* monoclinic Cd3S2Se in #15: PBEsol volume of the unit cell 492.6 Å³, number of formula units Z 4
* orthorhombic lutetium scandium germanide LuScGe2 in #38: MACE-MPA-0 (machine-learned potential) volume of the unit cell (Z = 2) 163.9 Å³
* YTe in P63/mmc: PBE volume of the unit cell (Z = 2) 118.1 Å³
* monoclinic intermetallic Au3Ag2In in #10: r²SCAN volume of the unit cell (12 atoms) 217.5 Å³, volume per atom 18.12 Å³
* orthorhombic HfZr2SiO8 in #59: PBEsol volume of the unit cell 272.4 Å³, number of atoms in the cell 24, volume per atom 11.35 Å³
* orthorhombic intermetallic Ba3Ag4Bi4 in #71: r²SCAN volume of the unit cell 668.6 Å³, number of formula units Z 2
* tetragonal Cu3AsSe4 in #121: PBE volume of the unit cell 355.8 Å³, number of formula units Z 2
* cadmium telluride: PBEsol volume of the unit cell (8 atoms) 273.7 Å³
* tetragonal intermetallic CrFe2Al in #123: SevenNet-l3i5 (machine-learned potential) volume of the unit cell (Z = 1) 45.47 Å³
* Mn3CoGa4 in P4/mmm: PET-OMat-S (machine-learned potential) volume of the unit cell 104.9 Å³, number of atoms in the cell 8
* KH in Fm-3m: rev-vdW-DF2 volume of the unit cell 178.2 Å³, number of atoms in the cell 8, volume per atom 22.28 Å³
* BaMgO2 in P3121: HSE06 volume of the unit cell (Z = 3) 202.8 Å³
* orthorhombic intermetallic Pd2CuAl in #47: HSEsol volume of the unit cell 53.23 Å³, number of atoms in the cell 4
* hexagonal Gd3Ag3Si2Ge in #189: HSE06 volume of the unit cell (9 atoms) 187.8 Å³
* cubic intermetallic AuSnBi in #215: PET-OMat-S (machine-learned potential) volume of the unit cell (Z = 4) 332.7 Å³, volume per atom 27.73 Å³
* Rb2LiTbCl6 in I4/m: r²SCAN volume of the unit cell (Z = 2) 554.8 Å³